formula & symmetry & functional & result \\
\hline
monoclinic Cs$_{2}$ReI$_{4}$Br$_{2}$ & C2/m & r2SCAN+rVV10 shifted to the HSE06 gap & calculated onset above band gap 0.18 eV; onset of direct absorption at 10 per μm 2.49 eV; direct absorption at 589 nm 0.00 per μm; efficiency of an ideal solar cell 0.5 μm thick by direct absorption 13.6 % \\
tetragonal Pt$_{2}$CuZn & P4/mmm & MACE-MPA-0 (machine-learned potential) & lowest optical phonon at the zone centre (negative if imaginary) 91.16 cm⁻¹ \\